Computed values

Task: estimate the vdW-DF2 result for In4Se3 in Pnnm.
Answer: conventional cell volume 926.5 Å³, number of atoms in the cell 28 and volume per atom 33.09 Å³

Q: What does r²SCAN give for Ti in Im-3m?
A: The conventional cell volume (2 atoms) is 34.37 Å³ and the volume per atom is 17.18 Å³.

Q: What does PBE give for PbSi3C2Ge2 in P3m1?
A: The conventional cell volume (8 atoms) is 132.8 Å³.

Q: What does r²SCAN give for CaSiO3 in Imma?
A: The conventional cell volume (20 atoms) is 182.2 Å³.